Q: What does MACE-MPA-0 (machine-learned potential) give for Al4CoNiPt4Ti2 [No. 8]?
A: The cell volume per atom is 14.3 Å³ per atom.